Calculated properties

HSE12 run on In3 Zr5 in #69, (110)-oriented surface, 10.2 Å film finished: calculated band-gap energy = 0.0 eV
hybrid DFT (HSE06) run on MoO2F2 in Pmc21 finished: calculated smallest direct gap = 4.70 eV, calculated energy gap including spin-orbit interaction = 3.99 eV
r2SCAN+rVV10 run on La2 Te1 in #139, (101)-oriented surface, top layer Te, then La finished: work function = 3.0 eV
r2SCAN+rVV10 run on BaLa2MnSe5 in I4/mcm finished: average on-site harmonic force constant for barium = 39 N/m, average on-site harmonic force constant for lanthanum = 101 N/m, average on-site harmonic force constant for manganese = 129 N/m, average on-site harmonic force constant for selenium = 90 N/m